Computed values

When TlOsHCl6 (Cm) is calculated with r²SCAN+rVV10 shifted to the HSE06 gap, the refractive index (589 nm, 45° from c) is 2.00, the refractive index (589 nm, 46° from c) is 2.15 and the refractive index at 589 nm in a direction 39° from the b axis is 2.33.
We ran r²SCAN+rVV10 shifted to the HSE06 gap on Rb₂YbI₄ (I4/mmm, No. 139) and found that its refractive index perpendicular to the c axis at 589 nm is 1.79 and its index of refraction along c at a wavelength of 589 nm is 1.76.
We ran r²SCAN shifted to the HSE06 gap on CaIn₂F₈ (C2/m, No. 12) and found that its real part of the refractive index for E ∥ b at 589 nm is 1.46, its refractive index (589 nm, 30° from c) is 1.46 and its refractive index at 589 nm in a direction 17° from the a axis is 1.49.
When AgPd₂S₃ (P3̄m1, No. 164) is calculated with r²SCAN shifted to the HSE06 gap, the refractive index perpendicular to the c axis at 589 nm is 3.48 and the index of refraction along c at a wavelength of 589 nm is 4.76.
When GaO (gallium monoxide) (Imm2, No. 44) is calculated with r²SCAN shifted to the HSE06 gap, the real part of the refractive index for E ∥ a at 589 nm is 2.03, the real part of the refractive index for E ∥ b at 589 nm is 2.18 and the index of refraction along c at a wavelength of 589 nm is 1.92.
We ran r²SCAN shifted to the HSE06 gap on apatite-type barium chlorovanadate and found that its refractive index perpendicular to the c axis at 589 nm is 1.91 and its index of refraction along c at a wavelength of 589 nm is 1.92.
We ran r²SCAN shifted to the HSE06 gap with spin–orbit coupling on CaAgSbTe₃ (P2₁/m, No. 11) and found that its real part of the refractive index for E ∥ b at 589 nm is 4.65, its n(589 nm) nearly ⊥ bc is 4.71 and its refractive index (589 nm, 9° from c) is 5.55.
We ran r²SCAN+U shifted to the HSE06 gap on MgFeV(P2O7)2 (P1) and found that its refractive index at 589 nm in a direction 16° from the b axis is 1.70, its refractive index (589 nm, 26° from c) is 1.74 and its refractive index at 589 nm in a direction 33° from the a axis is 1.78.
We ran r²SCAN+U+rVV10 shifted to the HSE06 gap on Co(NO3)2·2H2O (P21/c) and found that its refractive index at 589 nm nearly normal to the ab plane is 1.57, its real part of the refractive index for E ∥ b at 589 nm is 1.72 and its refractive index at 589 nm in a direction 5° from the a axis is 1.82.
We ran r²SCAN shifted to the HSE06 gap on La(SH)₃ (P6₃/m, No. 176) and found that its refractive index perpendicular to the c axis at 589 nm is 2.17 and its index of refraction along c at a wavelength of 589 nm is 2.20.
We ran r²SCAN shifted to the HSE06 gap on TlHIF₇ (P1̄, No. 2) and found that its refractive index (589 nm, 53° from c) is 1.64, its refractive index at 589 nm in a direction 31° from the a axis is 1.70 and its refractive index at 589 nm in a direction 18° from the b axis is 1.73.
We ran r²SCAN+rVV10 shifted to the HSE06 gap on FrEuPS₄ (P2₁/m, No. 11) and found that its refractive index (589 nm, 40° from c) is 2.15, its refractive index at 589 nm in a direction 18° from the a axis is 2.24 and its real part of the refractive index for E ∥ b at 589 nm is 2.28.
When Lu(SeO₃)Cl (Pnma, No. 62) is calculated with r²SCAN shifted to the HSE06 gap, the real part of the refractive index for E ∥ a at 589 nm is 1.80, the real part of the refractive index for E ∥ b at 589 nm is 1.84 and the index of refraction along c at a wavelength of 589 nm is 1.90.
We ran r²SCAN shifted to the HSE06 gap on YSeF (yttrium fluoroselenide) (Cmcm, No. 63) and found that its real part of the refractive index for E ∥ a at 589 nm is 2.59, its real part of the refractive index for E ∥ b at 589 nm is 2.06 and its index of refraction along c at a wavelength of 589 nm is 2.13.
When Tl₂OsBr₆ (I4/mmm, No. 139) is calculated with r²SCAN+rVV10 shifted to the HSE06 gap, the refractive index perpendicular to the c axis at 589 nm is 2.55 and the index of refraction along c at a wavelength of 589 nm is 2.77.
When Gd2SiO5 (C2/c) is calculated with r²SCAN shifted to the HSE06 gap, the real part of the refractive index for E ∥ b at 589 nm is 1.83, the n(589 nm) nearly ⊥ bc is 1.83 and the refractive index (589 nm, 5° from c) is 1.85. Experimentally, Gd2SiO5 (P21/c) has a refractive index of 1.85.
When K₂Sb₂(SO₄)F₆ (P2₁/c, No. 14) is calculated with r²SCAN shifted to the HSE06 gap, the refractive index (589 nm, 35° from c) is 1.58, the real part of the refractive index for E ∥ b at 589 nm is 1.66 and the refractive index at 589 nm in a direction 49° from the a axis is 1.66.
We ran r²SCAN+rVV10 shifted to the HSE06 gap on GaSiS3 (P-31m) and found that its refractive index perpendicular to the c axis at 589 nm is 3.02 and its index of refraction along c at a wavelength of 589 nm is 2.56.
We ran r²SCAN+rVV10 shifted to the HSE06 gap on CeBr₄ (cerium tetrabromide) (P2/c, No. 13) and found that its refractive index at 589 nm in a direction 24° from the a axis is 2.27, its real part of the refractive index for E ∥ b at 589 nm is 2.55 and its refractive index (589 nm, 45° from c) is 2.59.
We ran r²SCAN+rVV10 shifted to the HSE06 gap on C₁₆H₁₂ClFO₂S (P1̄, No. 2) and found that its refractive index at 589 nm in a direction 22° from the a axis is 1.61, its refractive index at 589 nm in a direction 25° from the b axis is 1.96 and its refractive index (589 nm, 24° from c) is 2.34.
We ran r²SCAN shifted to the HSE06 gap on Na3PaSn2S6 (C2/m) and found that its refractive index along c* at a wavelength of 589 nm is 2.50, its real part of the refractive index for E ∥ b at 589 nm is 2.99 and its real part of the refractive index for E ∥ a at 589 nm is 2.99.
We ran r²SCAN+rVV10 shifted to the HSE06 gap on CsRbPb₂As₂ (P3m1, No. 156) and found that its refractive index perpendicular to the c axis at 589 nm is 3.94 and its index of refraction along c at a wavelength of 589 nm is 2.89.
We ran r²SCAN+rVV10 shifted to the HSE06 gap on Na₃Ca₂USe₆ (C2/m, No. 12) and found that its refractive index at 589 nm nearly normal to the ab plane is 2.43, its refractive index at 589 nm in a direction 7° from the b axis is 2.54 and its refractive index at 589 nm in a direction 7° from the a axis is 2.55.
We ran r²SCAN+U shifted to the HSE06 gap on Ba3CeCr2O9 (C2) and found that its real part of the refractive index for E ∥ b at 589 nm is 2.41, its refractive index (589 nm, 36° from c) is 2.42 and its refractive index at 589 nm in a direction 37° from the a axis is 2.74.